[r2SCAN+rVV10] amorphous Al2O3–La2O3 (53 mol% Al2O3, 47 mol% La2O3) (remark: a learned potential made the glass): glass-limit thermal conductivity at 300 K from Cahill's formula = 0.90 W/m-K, Cahill minimum lattice thermal conductivity κ_min at high temperature = 1.0 W/m-K, longitudinal sound speed cL = 5.23 km s⁻¹, transverse acoustic velocity = 2.72 km s⁻¹
[r2SCAN+rVV10] amorphous Ge15Te10Se75 (at.%) (remark: a learned potential made the glass; its conductivities tend to be high): glass-limit thermal conductivity at 300 K from Cahill's formula = 0.23 W/m-K, Cahill minimum lattice thermal conductivity κ_min at high temperature = 0.24 W/m-K, longitudinal sound speed cL = 2.05 km s⁻¹, transverse acoustic velocity = 1.09 km s⁻¹
[r2SCAN+rVV10] amorphous Si0.42Al0.23Ba0.23Sr0.12O0.7N0.55 (remark: a learned potential made the glass): glass-limit thermal conductivity at 300 K from Cahill's formula = 0.93 W/m-K, Cahill minimum lattice thermal conductivity κ_min at high temperature = 1.0 W/m-K, longitudinal sound speed cL = 5.43 km s⁻¹, transverse acoustic velocity = 2.94 km s⁻¹
[r2SCAN+rVV10] amorphous C70H30 (density 2.675 g/cm³) (remark: a learned potential made the glass; the glass is under strong stress): glass-limit thermal conductivity at 300 K from Cahill's formula = 2.0 W/m-K, Cahill minimum lattice thermal conductivity κ_min at high temperature = 5.8 W/m-K, longitudinal sound speed cL = 14.6 km s⁻¹, transverse acoustic velocity = 8.76 km s⁻¹